DFT results

At the r2SCAN level, tetragonal Rh4CaB4 (P4_2/n) shows a cell volume per atom of 12.4 Å^3/atom. At the LDA level, Na2LiCoH6 (Fm-3m) shows a cell volume per atom of 8.1 Å^3/atom. At the r²SCAN+rVV10 level, tetragonal Y4SiS3 (I4/mmm) shows a cell volume per atom of 22.0 Å^3/atom. At the PET-OMAD-S (machine-learned potential) level, rhombohedral InZnF6 (R-3) shows a cell volume per atom of 13.7 Å^3/atom.